Simulation summary

* niobium: DFT-PBE cell volume (2 atoms) 36.14 Å³